First-principles data

Within RPBE, tetragonal YFeSi (space group P4/nmm) is found to have a unit cell volume (Z = 2) of 108.6 Å³.

rhombohedral Ge5O(AsO4)6 (space group R-3) was studied in r2SCAN meta-GGA, where its unit cell volume (hexagonal axes, 108 atoms) equals 1522 Å³.

rhombohedral Rb3LuCl6 (space group R-3) was studied in WC, where its unit cell volume (hexagonal axes) equals 1012 Å³ and its number of formula units Z equals 3.

monoclinic Cu2MgSiTeSe3 (space group Cm) was studied in r2SCAN meta-GGA, where its unit-cell volume equals 372.8 Å³ and its number of formula units Z equals 2.

Within WC, CuInSe2 (space group P-4m2) is found to have a volume of the conventional unit cell of 96.61 Å³ and a number of formula units Z of 1.

monoclinic Al2B4As5P (space group Cm) was studied in PET-OMat-S (machine-learned potential), where its conventional cell volume (Z = 2) equals 395.5 Å³.

Within DFT-LDA, Mo3Mn5 (space group P4/mmm) is found to have a conventional cell volume (Z = 1) of 97.48 Å³.

Within r2SCAN meta-GGA, MnGaB (space group P2/c) is found to have a unit-cell volume of 843.8 Å³, a number of formula units Z of 24 and a volume per atom of 11.72 Å³.

Within DFT (PBEsol), SrIn2O4 (space group Ama2) is found to have a unit-cell volume (28 atoms) of 484.9 Å³ and a volume per atom of 17.32 Å³.

Within PET-OMAD-S (machine-learned potential), rock-salt YAs is found to have a unit cell volume of 190.0 Å³ and a number of formula units Z of 4.

monoclinic CrMo2C2 (space group C2/m) was studied in HSE12, where its unit cell volume (Z = 2) equals 109.7 Å³.

tetragonal CoRuSe2 (space group P-4m2) was studied in r²SCAN+rVV10, where its unit-cell volume (Z = 1) equals 76.08 Å³.

triclinic Mn2FePtNi4 (space group P-1) was studied in MACE-MPA-0 (machine-learned potential), where its unit cell volume equals 98.04 Å³ and its number of atoms in the cell equals 8.

rhombohedral Al2SnAs2 (space group R-3m) was studied in r²SCAN+rVV10, where its conventional cell volume (hexagonal axes, Z = 3) equals 351.9 Å³.

monoclinic Zn2ZrGeN4 (space group Pc) was studied in r2SCAN meta-GGA, where its unit-cell volume equals 379.2 Å³ and its number of atoms in the cell equals 32.

Within DFT (PBEsol), tetragonal HgSnBi2 (space group P4/mmm) is found to have a unit-cell volume of 110.0 Å³, a number of formula units Z of 1 and a volume per atom of 27.49 Å³.

Within GFN1-xTB (tight binding), rhombohedral Ga3InN4 (space group R3m) is found to have a unit cell volume (hexagonal axes) of 333.0 Å³ and a number of formula units Z of 3.

Within MACE-MPA-0 (machine-learned potential), orthorhombic SrCaAg2Ni2Si4 (space group C222) is found to have a cell volume V (20 atoms) of 359.8 Å³ and a volume per atom of 17.99 Å³.

monoclinic La5Lu3Hf8O28 (space group C2) was studied in r²SCANh, where its cell volume (Z = 2) equals 1210 Å³.

cubic perovskite YAlO3 was studied in DFT-LDA, where its volume of the unit cell equals 48.47 Å³ and its number of atoms in the cell equals 5.

Within DFT (PBE), orthorhombic Zn2NCl (space group Pna2_1) is found to have a conventional cell volume of 285.4 Å³, a number of formula units Z of 4 and a volume per atom of 17.84 Å³.

tetragonal Fe8B3C (space group P422) was studied in HSE06 hybrid DFT, where its unit-cell volume equals 114.0 Å³ and its number of formula units Z equals 1.

SiC (space group P-6m2) was studied in r2SCAN meta-GGA, where its unit cell volume (Z = 2) equals 43.76 Å³.

Within DFT (PBE), monoclinic Ti2Nb3VN6 (space group Cm) is found to have a cell volume V of 242.7 Å³ and a number of atoms in the cell of 24.